With r²SCAN+U+rVV10, we obtain for Cs2KCu2Cl6 (C2/m) a distance to the convex hull of 64 meV atom⁻¹, a total DOS at the Fermi energy of 0.55 per eV per atom, a bare linear specific-heat coefficient γ<sub>b</sub> of 14.2 mJ/(mol K²) and a calculated density of 3.13 g/cm³.
Calculations on ZnInAsTe (R3m, No. 160) with r²SCAN+rVV10 yield an isochoric heat capacity C<sub>V</sub> at T = 50 K of 39.6 J/(mol K), an isochoric heat capacity C<sub>V</sub> at T = 100 K of 71.2 J/(mol K), an isochoric heat capacity C<sub>V</sub> at T = 200 K of 90.4 J/(mol K), an isochoric heat capacity C<sub>V</sub> at T = 298 K of 95.6 J/(mol K), an isochoric heat capacity C<sub>V</sub> at T = 600 K of 98.8 J/(mol K) and an isochoric heat capacity C<sub>V</sub> at T = 1000 K of 99.2 J/(mol K).
Calculations on GaAl<sub>2</sub>N<sub>2</sub>P (P2<sub>1</sub>, No. 4) with PET-OMAD-S (machine-learned potential) yield a softest optical mode frequency at q = 0 (negative if unstable) of 136.2 cm⁻¹, an average linear thermal expansion coefficient at room temperature of 4.623 ppm/°C, a Grüneisen constant γ at room temperature of 0.870, a constant-pressure heat capacity (Cp) at room temperature of 109.98 J/(mol K) and a S at 298.15 K of 95.94 J/(mol K).
With r²SCAN+rVV10, we obtain for BiGeTe<sub>3</sub> (P2<sub>1</sub>/m, No. 11) a distance to the convex hull of 84 meV atom⁻¹, a cohesive energy of 2.93 eV atom⁻¹, a total DOS at the Fermi energy of 0.32 per eV per atom, a bare linear specific-heat coefficient γ<sub>b</sub> of 3.75 mJ/(mol K²), a calculated density of 6.98 g/cm³ and a formation energy with SOC of -0.067 eV atom⁻¹.
Calculations on MnFeAl (Pnma, No. 62) with r2SCAN yield a distance to the convex hull of 69 meV atom⁻¹, a cohesive energy of 3.99 eV atom⁻¹, a total DOS at the Fermi energy of 0.37 per eV per atom, a bare linear specific-heat coefficient γ<sub>b</sub> of 2.64 mJ/(mol K²) and a calculated density of 5.87 g/cm³.
Calculations on Zr<sub>4</sub>Cu<sub>2</sub>In<sub>5</sub> (P2/m, No. 10) (temperature: 300) with self-consistent phonons (a learned potential corrected by r²SCAN, on DFT's structure as the potential relaxed it when warm) yield a vibrational entropy at 300 K by SCPH in a potential corrected to r2SCAN of 427 J/(mol K) and a SCPH anharmonicity σ at room temperature excluding zero-point fluctuations (interatomic potential corrected to the r2SCAN level) of 0.22.
With r2SCAN, we obtain for Ti4CN3 (R-3m) a distance to the convex hull of 11 meV atom⁻¹, a cohesive energy of 6.81 eV atom⁻¹, a total DOS at the Fermi energy of 0.35 per eV per atom, a bare linear specific-heat coefficient γ<sub>b</sub> of 6.56 mJ/(mol K²) and a calculated density of 5.29 g/cm³.
With r2SCAN, we obtain for V<sub>2</sub>Ni<sub>8</sub>Pd (P-1, No. 2) a distance to the convex hull of 77 meV atom⁻¹, a cohesive energy of 4.70 eV atom⁻¹, a total DOS at the Fermi energy of 0.84 per eV per atom, a bare linear specific-heat coefficient γ<sub>b</sub> of 21.9 mJ/(mol K²) and a calculated density of 9.12 g/cm³.